When As1 F6 Li1 (R-3, #148) is calculated with r2SCAN+rVV10+SOC, the unit cell volume (hexagonal axes, 24 atoms) is 296.5 Å³.